Calculated properties

Ni5AuAl6 (Cmmm)
functional: r2SCAN
shear modulus: 67.7 GPa
Young's modulus: 179 GPa
Poisson ratio: 0.32
density: 7.25 g/cm³
hydrostatic bulk modulus: 170 GPa
universal anisotropy index: 2.5

AlSnAsO6 (P-31c, No. 163)
functional: r2SCAN
shear modulus: 136 GPa
Young's modulus: 341 GPa
Poisson ratio: 0.25
density: 5.94 g/cm³
hydrostatic bulk modulus: 226 GPa
universal anisotropy index: 0.13

Bi2MnScO6 (P-1)
functional: r2SCAN
shear modulus: 67 GPa
Young's modulus: 177 GPa

Y4CoPd11 (I4/mmm)
functional: r2SCAN
shear modulus: 56 GPa
Young's modulus: 147 GPa